DFT results

crystal, symmetry, method, result
C12H16CdN2S8, "C2/m, no. 12", r²SCAN+D3(BJ), unit-cell volume 1058 Å³; number of atoms in the cell 78
DySbO4, "P-1, no. 2", r2SCAN, volume of the unit cell (Z = 4) 299.8 Å³
CuRu2Hf3, "P4/mmm, no. 123", r2SCAN, cell volume 101.0 Å³; number of atoms in the cell 6; volume per atom 16.83 Å³
Zr5HfC6, "C2/m, no. 12", r2SCAN, cell volume V 311.4 Å³; number of formula units Z 2; volume per atom 12.98 Å³
calcium chloride iodide, "C2/m, no. 12", r²SCAN+D3(BJ), unit cell volume 823.2 Å³; number of formula units Z 8
Sn6TeSe3S2, "C2/m, no. 12", r²SCAN+rVV10, cell volume (24 atoms) 652.3 Å³
Nb2PtS4Se2, "C2/m, no. 12", r²SCAN+D3(BJ), cell volume (18 atoms) 362.6 Å³
CaSrPCl, "P4/mmm, no. 123", r2SCAN, volume of the conventional unit cell (Z = 1) 108.7 Å³; volume per atom 27.17 Å³
TaOTe, "Pmn21, no. 31", PBEsol, conventional cell volume (6 atoms) 105.8 Å³
AlInO3, "P63/mmc, no. 194", MACE-MPA-0 (machine-learned potential), unit cell volume 112.3 Å³; number of formula units Z 2
CuGeAsTe, "R3m, no. 160", HSE12s, unit cell volume (hexagonal axes) 295.4 Å³; number of formula units Z 3
Rb3V2Cl7, Cmmm, r²SCAN+rVV10, cell volume V (24 atoms) 643.9 Å³
spinel ZnIn2O4, Fd-3m, HSE06, unit cell volume 710.6 Å³; number of formula units Z 8
Al2S3, Cm, r²SCAN+D3(BJ), unit cell volume 194.4 Å³; number of formula units Z 2
zinc-blende cobalt mononitride, -, MACE-MPA-0 (machine-learned potential), cell volume 76.36 Å³; number of atoms in the cell 8
GaCu2BTe4, "I-4, no. 82", HSE06, unit-cell volume (16 atoms) 393.7 Å³